Calculated properties

Calculations on LaCeO<sub>2</sub>Te (I4mm) with r²SCAN yield an average electron effective mass of 2.00 m_e.